PET-OMat-S (machine-learned potential) gives tetragonal CaZnIn (space group I4/mmm) a unit cell volume (12 atoms) of 310.3 Å³ and a volume per atom of 25.86 Å³.
PET-OMat-S+D3(BJ) (machine-learned potential) predicts that triclinic C12H12N2Te2 (space group P-1) has a cell volume V (Z = 1) of 306.6 Å³.
PBEsol gives rhombohedral Pb2CGe (space group R3m) a cell volume (hexagonal axes) of 254.3 Å³ and a number of atoms in the cell of 12.
r²SCAN+D4 predicts that triclinic (C3H3N3)2(I2) (space group P-1) has a unit cell volume of 290.8 Å³, a number of formula units Z of 1 and a volume per atom of 14.54 Å³.
r2SCAN gives monoclinic Ca3ZrO5 (space group C2/m) a unit cell volume (Z = 8) of 1074 Å³.
LDA gives orthorhombic MnWCoNi (space group Fmmm) a unit cell volume of 360.3 Å³ and a number of formula units Z of 8.
r2SCAN predicts that ZrTa5NiGe2 (space group Amm2) has a volume of the unit cell of 305.1 Å³ and a number of formula units Z of 2.
PET-OMat-S+D3(BJ) (machine-learned potential) gives monoclinic ordered In0.25Al0.75As (space group Cm) a cell volume of 385.0 Å³ and a number of atoms in the cell of 16.
r2SCAN predicts that trigonal Pd6Cu2B (space group P-3m1) has a unit cell volume of 123.4 Å³ and a number of atoms in the cell of 9.
r²SCAN+U gives cubic Mn(NO3)2 (space group Pa-3) a volume of the conventional unit cell (Z = 4) of 450.0 Å³.
rev-vdW-DF2 predicts that Ge2Ga2Te5 (space group P-3m1) has a cell volume (Z = 1) of 244.0 Å³.
SCAN predicts that trigonal ZnYAl4 (space group P-3m1) has a cell volume V (12 atoms) of 223.0 Å³.